Computed values

| Crystal | Symmetry | Theory | Remark | Result |
|---|---|---|---|---|
| PrIr₂Ge₂ | P4/nmm, No. 129 | r²SCAN | - | highest lattice vibrational frequency 271 cm⁻¹; mean phonon frequency 145 cm⁻¹; Debye temperature ΘD based on the mean phonon frequency ⟨ω⟩ 279 K; largest gap in the phonon spectrum 18 cm⁻¹; vibrational zero-point energy 27.0 meV/atom; cV(298 K) 0.177 kJ/(kg K) |
| Cr₂F₇ | Imma, No. 74 | r2SCAN+U | - | highest lattice vibrational frequency 805 cm⁻¹; highest zone-center longitudinal optical phonon frequency 805 cm⁻¹; mean phonon frequency 334 cm⁻¹; Debye temperature ΘD based on the mean phonon frequency ⟨ω⟩ 640 K; largest gap in the phonon spectrum 62 cm⁻¹; vibrational zero-point energy 62.1 meV/atom |
| LuNiAl₂ | Cmcm, No. 63 | r²SCAN | - | highest lattice vibrational frequency 375 cm⁻¹; mean phonon frequency 210 cm⁻¹; Debye temperature ΘD based on the mean phonon frequency ⟨ω⟩ 403 K; largest gap in the phonon spectrum 34 cm⁻¹; vibrational zero-point energy 39.1 meV/atom; cV(298 K) 0.315 kJ/(kg K) |
| KSrBe₂(BO₃)₂F | P6₃/m, No. 176 | r²SCAN | - | highest lattice vibrational frequency 1396 cm⁻¹; highest zone-center longitudinal optical phonon frequency 1396 cm⁻¹; mean phonon frequency 522 cm⁻¹; Debye temperature ΘD based on the mean phonon frequency ⟨ω⟩ 1002 K; largest gap in the phonon spectrum 196 cm⁻¹; vibrational zero-point energy 97.2 meV/atom |
| tetragonal yttrium oxyfluoride | - | r²SCAN | - | highest lattice vibrational frequency 624 cm⁻¹; highest zone-center longitudinal optical phonon frequency 607 cm⁻¹; mean phonon frequency 298 cm⁻¹; Debye temperature ΘD based on the mean phonon frequency ⟨ω⟩ 572 K; largest gap in the phonon spectrum 0 cm⁻¹; vibrational zero-point energy 55.5 meV/atom |
| CaCu₃Co₄O₁₂ | Im3̄, No. 204 | r2SCAN+U | may be too low, without LO-TO splitting | highest lattice vibrational frequency 701 cm⁻¹ |
| Gd₂VO₄(AsO₄) | I4̄m2, No. 119 | r²SCAN | - | highest lattice vibrational frequency 944 cm⁻¹; highest zone-center longitudinal optical phonon frequency 936 cm⁻¹; mean phonon frequency 380 cm⁻¹; Debye temperature ΘD based on the mean phonon frequency ⟨ω⟩ 730 K; largest gap in the phonon spectrum 262 cm⁻¹; vibrational zero-point energy 70.7 meV/atom |
| orthorhombic antiperovskite Ca₃GeO | Pnma, No. 62 | r²SCAN | - | highest lattice vibrational frequency 429 cm⁻¹; highest zone-center longitudinal optical phonon frequency 429 cm⁻¹; mean phonon frequency 204 cm⁻¹; Debye temperature ΘD based on the mean phonon frequency ⟨ω⟩ 392 K; largest gap in the phonon spectrum 0 cm⁻¹; vibrational zero-point energy 38.0 meV/atom |
| La3CuSnSe7 | P63 | r2SCAN+rVV10 | - | highest lattice vibrational frequency 269 cm⁻¹; highest zone-center longitudinal optical phonon frequency 269 cm⁻¹; mean phonon frequency 130 cm⁻¹; Debye temperature ΘD based on the mean phonon frequency ⟨ω⟩ 250 K; largest gap in the phonon spectrum 21 cm⁻¹; vibrational zero-point energy 24.2 meV/atom |
| HgMoO4 | C2/c | r²SCAN | - | highest lattice vibrational frequency 960 cm⁻¹; highest zone-center longitudinal optical phonon frequency 960 cm⁻¹; mean phonon frequency 353 cm⁻¹; Debye temperature ΘD based on the mean phonon frequency ⟨ω⟩ 678 K; largest gap in the phonon spectrum 92 cm⁻¹; vibrational zero-point energy 65.7 meV/atom |
| CaMg₂WN₄ | Pmn2₁, No. 31 | r²SCAN | - | highest lattice vibrational frequency 930 cm⁻¹; highest zone-center longitudinal optical phonon frequency 930 cm⁻¹; mean phonon frequency 400 cm⁻¹; Debye temperature ΘD based on the mean phonon frequency ⟨ω⟩ 767 K; largest gap in the phonon spectrum 132 cm⁻¹; vibrational zero-point energy 74.3 meV/atom |
| Ba₃Nb₂MoO₉ | P3̄m1, No. 164 | r2SCAN+U | may be too low, without LO-TO splitting | highest lattice vibrational frequency 748 cm⁻¹ |